First-principles data

Crystal & Space group & System & Functional & Remark & Result \\
\hline
NdSF & P4/nmm & vacancy on the S sublattice (V$_\text{S}$) & r2SCAN with HSE06 band edges & further charges may be stable & zero-phonon energy for hole capture at a centre of charge +1 1.97 eV; Franck-Condon shift d$_{FC}$ for capture of a hole by a center of charge +1 0.67 eV; mean energy of the phonons coupled to hole capture by a centre of charge +1 25 meV; lower bound on the Huang–Rhys factor S for hole capture in charge state +1 26.5; classical NMP hole-capture barrier (initial charge state +1) 0.63 eV; emission peak energy for radiative hole capture in charge state +1 1.30 eV \\
SrZrF6 & Cmme & Nb on Zr's site & r2SCAN with HSE06 band edges & - & zero-phonon energy for hole capture at a centre of charge 0 5.49 eV; Franck-Condon shift d$_{FC}$ for capture of a hole by a center of charge 0 1.44 eV; mean energy of the phonons coupled to hole capture by a centre of charge 0 62 meV; lower bound on the Huang–Rhys factor S for hole capture in charge state 0 23.1; emission peak energy for radiative hole capture in charge state 0 4.06 eV \\
InAl$_2$Sb$_3$ & Cc & Sn-on-In substitution (Sn$_\text{In}$) & r2SCAN+rVV10 with HSE06 band edges & - & zero-phonon energy for hole capture at a centre of charge 0 1.22 eV; Franck-Condon shift d$_{FC}$ for capture of a hole by a center of charge 0 0.13 eV; mean energy of the phonons coupled to hole capture by a centre of charge 0 22 meV; lower bound on the Huang–Rhys factor S for hole capture in charge state 0 5.7; classical NMP hole-capture barrier (initial charge state 0) 2.38 eV; emission peak energy for radiative hole capture in charge state 0 1.09 eV \\
C$_{28}$H$_{20}$Br$_2$HgN$_8$O$_2$ & P-1 & vacancy on the Br sublattice (V$_\text{Br}$) & r2SCAN+rVV10 with HSE06 band edges & further charges may be stable & E$_{ZPL}$ (electron capture, initial charge 0) 1.34 eV; d$_{FC}$ (electron capture, initial charge state 0) 0.96 eV; mean phonon energy E$_{ph}$ for capture of an electron by the 0 charge state 25 meV; classical barrier height E$_b$ for radiationless electron capture at defect charge 0 0.04 eV \\
guanajuatite (bismuth triselenide) & - & Sn-on-Bi substitution (Sn$_\text{Bi}$), direct coordinates 0.01 0.25 0.17, Wyckoff symbol 4c & r2SCAN+rVV10 with HSE06 band edges & further charges may be stable & E$_{ZPL}$ (electron capture, initial charge 0) 0.92 eV; d$_{FC}$ (electron capture, initial charge state 0) 0.24 eV; mean phonon energy E$_{ph}$ for capture of an electron by the 0 charge state 17 meV; S (Huang–Rhys, lower bound) for e⁻ capture at q = 0 14.3; classical barrier height E$_b$ for radiationless electron capture at defect charge 0 0.49 eV; luminescence band maximum for radiative capture of an electron by the defect with charge 0 0.68 eV \\
rhombohedral bismuth(III) telluride & - & native Te interstitial (Te$_\text{i}$) & r2SCAN+rVV10 with HSE06 band edges & - & E$_{ZPL}$ (electron capture, initial charge +1) 0.62 eV; d$_{FC}$ (electron capture, initial charge state +1) 0.27 eV; mean phonon energy E$_{ph}$ for capture of an electron by the +1 charge state 10 meV; S (Huang–Rhys, lower bound) for e⁻ capture at q = +1 27.8; classical barrier height E$_b$ for radiationless electron capture at defect charge +1 0.12 eV; luminescence band maximum for radiative capture of an electron by the defect with charge +1 0.36 eV \\
Bi3SbO7 & P-1 & O vacancy, site 2i at 0.47 0.38 0.18 & r2SCAN with HSE06 band edges & further charges may be stable & zero-phonon energy for hole capture at a centre of charge 0 1.96 eV; Franck-Condon shift d$_{FC}$ for capture of a hole by a center of charge 0 0.63 eV; mean energy of the phonons coupled to hole capture by a centre of charge 0 43 meV; lower bound on the Huang–Rhys factor S for hole capture in charge state 0 14.5; classical NMP hole-capture barrier (initial charge state 0) 0.70 eV; emission peak energy for radiative hole capture in charge state 0 1.33 eV \\
AgCuCdSiS$_4$ & I-4 & P-on-Si substitution (P$_\text{Si}$) & r2SCAN with HSE06 band edges & further charges may be stable & zero-phonon energy for hole capture at a centre of charge -1 1.87 eV; Franck-Condon shift d$_{FC}$ for capture of a hole by a center of charge -1 0.52 eV; mean energy of the phonons coupled to hole capture by a centre of charge -1 31 meV; classical NMP hole-capture barrier (initial charge state -1) 0.88 eV; emission peak energy for radiative hole capture in charge state -1 1.35 eV; emission linewidth at 300 K for hole capture by the -1 charge state 0.41 eV \\
1T-tin(IV) selenide & P-3m1 & Nb-on-Sn substitution (Nb$_\text{Sn}$) & r2SCAN+rVV10 with HSE06 band edges & - & zero-phonon energy for hole capture at a centre of charge 0 0.70 eV; Franck-Condon shift d$_{FC}$ for capture of a hole by a center of charge 0 0.21 eV; mean energy of the phonons coupled to hole capture by a centre of charge 0 16 meV; lower bound on the Huang–Rhys factor S for hole capture in charge state 0 13.0; classical NMP hole-capture barrier (initial charge state 0) 0.28 eV; emission peak energy for radiative hole capture in charge state 0 0.49 eV \\
RbDyO$_2$ & R-3m & vacancy on the O sublattice (V$_\text{O}$) & r2SCAN with HSE06 band edges & further charges may be stable & zero-phonon energy for hole capture at a centre of charge +1 2.67 eV; Franck-Condon shift d$_{FC}$ for capture of a hole by a center of charge +1 0.80 eV; mean energy of the phonons coupled to hole capture by a centre of charge +1 43 meV; lower bound on the Huang–Rhys factor S for hole capture in charge state +1 18.8; classical NMP hole-capture barrier (initial charge state +1) 1.09 eV; emission peak energy for radiative hole capture in charge state +1 1.87 eV \\
6H-SiC & P63mc & C vacancy, site 2b at 1/3 2/3 0.04 & DFT-HSE06 & further charges may be stable & zero-phonon energy for hole capture at a centre of charge +1 1.71 eV; Franck-Condon shift d$_{FC}$ for capture of a hole by a center of charge +1 0.61 eV; mean energy of the phonons coupled to hole capture by a centre of charge +1 64 meV; lower bound on the Huang–Rhys factor S for hole capture in charge state +1 9.5; classical NMP hole-capture barrier (initial charge state +1) 0.50 eV; emission peak energy for radiative hole capture in charge state +1 1.10 eV \\
Ba$_6$SnNb$_4$O$_{18}$ & R-3m & F-on-O substitution (F$_\text{O}$), Wyck. 18h, x/a = 0.16, y/b = 0.84, z/c = 0.53 & r2SCAN with HSE06 band edges & further charges may be stable & zero-phonon energy for hole capture at a centre of charge 0 3.94 eV; Franck-Condon shift d$_{FC}$ for capture of a hole by a center of charge 0 0.67 eV; mean energy of the phonons coupled to hole capture by a centre of charge 0 73 meV; lower bound on the Huang–Rhys factor S for hole capture in charge state 0 9.2; classical NMP hole-capture barrier (initial charge state 0) 4.00 eV; emission peak energy for radiative hole capture in charge state 0 3.27 eV \\